First-principles data

HfMoB2 (space group Amm2) by r²SCAN → unit cell volume (8 atoms) 91.20 Å³